First-principles data

At the r²SCAN level, alpha-Co2SiO4 shows a magnetic moment of 1.50 μB/formula unit.
At the r2SCAN+rVV10 level, Mn4FeNi5 (P4/mmm) (remark: another spin order may be lower) shows a magnetic moment of 22.54 μB/formula unit.
At the r²SCAN level, Rb2Y2W3O13 (C2/c) shows a magnetic moment of 0.00 μB/formula unit.
According to r2SCAN+U, AgFeF5 (C2/c) has a magnetic moment of 0.00 μB/formula unit.
According to r²SCAN, Ti3Al5 (Pmmm) has a magnetic moment of 0.00 μB/formula unit.
At the r2SCAN+U level, Ra2HfWO6 (I4/mmm) shows a magnetic moment of 0.00 μB/formula unit.
At the r²SCAN level, Hf2Ti2Ag3 (I4/mmm) shows a magnetic moment of 0.00 μB/formula unit.
According to GGA-PBEsol, Ti3Co8Al (Pmmm) (remark: another spin order may be lower) has a magnetic moment of 1.03 μB/formula unit.
According to GGA-PBEsol, Cs2MoOF5 (I4mm) (remark: another spin order may be lower) has a magnetic moment of 1.00 μB/formula unit.
At the r²SCAN level, AgMnUSe4 (Imma) shows a magnetic moment of 6.00 μB/formula unit.
At the GGA-PBE level, Sc2Zr5O13 (Cm) shows a magnetic moment of 0.00 μB/formula unit.
At the r²SCAN level, NaAu(SH)2 (C2) shows a magnetic moment of 0.00 μB/formula unit.
According to r2SCAN+D3(BJ), ZrTiVSe6 (Cm) (remark: another spin order may be lower) has a magnetic moment of 1.3 μB/formula unit.
At the r²SCAN level, orthorhombic CoTe2 (Pnnm) shows a magnetic moment of 1.00 μB/formula unit.
At the r2SCAN+rVV10 level, LiZnSbS4 (I-4) shows a magnetic moment of 0.00 μB/formula unit.
At the r²SCAN level, CrFe2Al (Fm-3m) (remark: other calculations of this phase find no net moment) shows a magnetic moment of 4.40 μB/formula unit.